DFT results

Q: What does r2SCAN+rVV10 give for rhombohedral Na2HgSnI6 (R3)?
A: The avg. Bader charge (Na) is 0.86 e, the avg. Bader charge (Hg) is 0.48 e, the avg. Bader charge (Sn) is 0.95 e and the avg. Bader charge (I) is -0.53 e.

Task: estimate the r2SCAN result for triclinic Ga8Al (P-1).
Answer: avg. Bader charge (Ga) -0.07 e and avg. Bader charge (Al) 0.56 e

Task: estimate the r2SCAN result for Sr2Pd3CuSb4 (P-4m2).
Answer: avg. Bader charge (Sr) 1.44 e, avg. Bader charge (Pd) -0.70 e, avg. Bader charge (Cu) -0.06 e and avg. Bader charge (Sb) -0.18 e

Q: What does r2SCAN give for orthorhombic Na3NpO4(OH)2 (Fdd2)?
A: The avg. Bader charge (Na) is 0.89 e, the avg. Bader charge (Np) is 2.93 e, the avg. Bader charge (O) is -1.13 e and the avg. Bader charge (H) is 0.58 e.